First-principles data

MgIn15Bi4 [P4/mmm, tetragonal]
functional: r2SCAN+rVV10
Drude plasma frequency: 6.02 eV
square root of the mean-square Fermi velocity: 9.49 ×10⁵ m/s
bulk resistivity × electron mean free path: 13.7 ×10⁻¹⁶ Ω m²
minimum unscreened plasma frequency: 4.40 eV
plasma frequency along the direction where it is highest: 6.68 eV
best-axis ρλ: 11.3 ×10⁻¹⁶ Ω m²

AuSn2Te [R-3m, rhombohedral]
functional: r2SCAN+rVV10
Drude plasma frequency: 7.56 eV
square root of the mean-square Fermi velocity: 11.9 ×10⁵ m/s
bulk resistivity × electron mean free path: 10.6 ×10⁻¹⁶ Ω m²
minimum unscreened plasma frequency: 7.32 eV
plasma frequency along the direction where it is highest: 8.02 eV
best-axis ρλ: 9.52 ×10⁻¹⁶ Ω m²

MgAu2Zn [P4/mmm]
functional: r²SCAN
Drude plasma frequency: 8.54 eV
square root of the mean-square Fermi velocity: 14.1 ×10⁵ m/s
bulk resistivity × electron mean free path: 9.67 ×10⁻¹⁶ Ω m²
minimum unscreened plasma frequency: 8.41 eV
plasma frequency along the direction where it is highest: 8.61 eV
best-axis ρλ: 9.60 ×10⁻¹⁶ Ω m²

La5Ir19P12 [P-62m, hexagonal]
functional: r²SCAN
Drude plasma frequency: 1.03 eV
square root of the mean-square Fermi velocity: 1.33 ×10⁵ m/s
bulk resistivity × electron mean free path: 66.9 ×10⁻¹⁶ Ω m²
minimum unscreened plasma frequency: 0.69 eV
plasma frequency along the direction where it is highest: 1.49 eV
best-axis ρλ: 32.7 ×10⁻¹⁶ Ω m²

Ca3PtCu3 [C2/m, monoclinic]
functional: r²SCAN
Drude plasma frequency: 3.34 eV
square root of the mean-square Fermi velocity: 5.38 ×10⁵ m/s
bulk resistivity × electron mean free path: 25.3 ×10⁻¹⁶ Ω m²
minimum unscreened plasma frequency: 2.83 eV
plasma frequency along the direction where it is highest: 3.63 eV
best-axis ρλ: 22.0 ×10⁻¹⁶ Ω m²

ScRh3C [Pm-3m]
functional: r²SCAN
Drude plasma frequency: 1.00 eV
square root of the mean-square Fermi velocity: 2.78 ×10⁵ m/s
bulk resistivity × electron mean free path: 169 ×10⁻¹⁶ Ω m²

MnCoNiSi [F-43m]
functional: r²SCAN
Drude plasma frequency: 6.05 eV
square root of the mean-square Fermi velocity: 6.86 ×10⁵ m/s
bulk resistivity × electron mean free path: 11.9 ×10⁻¹⁶ Ω m²
spin polarization of the current: 96 %

CaAu2Zn4 [P42/mnm, tetragonal]
functional: r²SCAN
Drude plasma frequency: 5.89 eV
square root of the mean-square Fermi velocity: 9.23 ×10⁵ m/s
bulk resistivity × electron mean free path: 13.8 ×10⁻¹⁶ Ω m²
minimum unscreened plasma frequency: 5.73 eV
plasma frequency along the direction where it is highest: 6.18 eV
best-axis ρλ: 13.3 ×10⁻¹⁶ Ω m²

Sc2Rh5SnGe2 [P4/mbm, tetragonal]
functional: r²SCAN
Drude plasma frequency: 3.80 eV
square root of the mean-square Fermi velocity: 4.58 ×10⁵ m/s
bulk resistivity × electron mean free path: 18.7 ×10⁻¹⁶ Ω m²
minimum unscreened plasma frequency: 1.89 eV
plasma frequency along the direction where it is highest: 6.03 eV
best-axis ρλ: 7.87 ×10⁻¹⁶ Ω m²

Ag3Al [Imm2, orthorhombic]
functional: r²SCAN
Drude plasma frequency: 7.43 eV
square root of the mean-square Fermi velocity: 11.8 ×10⁵ m/s
bulk resistivity × electron mean free path: 10.9 ×10⁻¹⁶ Ω m²
minimum unscreened plasma frequency: 7.15 eV
plasma frequency along the direction where it is highest: 7.79 eV
best-axis ρλ: 9.61 ×10⁻¹⁶ Ω m²

La2Rh4ZnP3 [P-4m2]
functional: r²SCAN
Drude plasma frequency: 3.12 eV
square root of the mean-square Fermi velocity: 3.62 ×10⁵ m/s
bulk resistivity × electron mean free path: 20.1 ×10⁻¹⁶ Ω m²
minimum unscreened plasma frequency: 1.80 eV
plasma frequency along the direction where it is highest: 3.60 eV
best-axis ρλ: 15.3 ×10⁻¹⁶ Ω m²

CrMn3Ga2C2 [P3m1]
functional: r²SCAN
Drude plasma frequency: 1.76 eV
square root of the mean-square Fermi velocity: 2.18 ×10⁵ m/s
bulk resistivity × electron mean free path: 44.0 ×10⁻¹⁶ Ω m²
minimum unscreened plasma frequency: 0.84 eV
plasma frequency along the direction where it is highest: 2.07 eV
best-axis ρλ: 32.1 ×10⁻¹⁶ Ω m²

Y5Se5S2 [C2/m, monoclinic]
functional: r2SCAN+rVV10
Drude plasma frequency: 2.05 eV
square root of the mean-square Fermi velocity: 5.61 ×10⁵ m/s
bulk resistivity × electron mean free path: 66.9 ×10⁻¹⁶ Ω m²
minimum unscreened plasma frequency: 1.01 eV
plasma frequency along the direction where it is highest: 3.03 eV
best-axis ρλ: 31.5 ×10⁻¹⁶ Ω m²

Mg2Fe3Sn [R-3m, rhombohedral]
functional: r²SCAN
Drude plasma frequency: 2.01 eV
square root of the mean-square Fermi velocity: 1.99 ×10⁵ m/s
bulk resistivity × electron mean free path: 26.6 ×10⁻¹⁶ Ω m²
minimum unscreened plasma frequency: 1.94 eV
plasma frequency along the direction where it is highest: 2.04 eV
best-axis ρλ: 24.8 ×10⁻¹⁶ Ω m²

Cu5Au4Zn2 [P2/m]
functional: r²SCAN
Drude plasma frequency: 6.53 eV
square root of the mean-square Fermi velocity: 9.13 ×10⁵ m/s
bulk resistivity × electron mean free path: 11.2 ×10⁻¹⁶ Ω m²
minimum unscreened plasma frequency: 6.28 eV
plasma frequency along the direction where it is highest: 6.90 eV
best-axis ρλ: 10.4 ×10⁻¹⁶ Ω m²

YMg5Au6 [P2/m, monoclinic]
functional: r²SCAN
Drude plasma frequency: 5.98 eV
square root of the mean-square Fermi velocity: 8.77 ×10⁵ m/s
bulk resistivity × electron mean free path: 12.7 ×10⁻¹⁶ Ω m²
minimum unscreened plasma frequency: 5.32 eV
plasma frequency along the direction where it is highest: 6.39 eV
best-axis ρλ: 11.6 ×10⁻¹⁶ Ω m²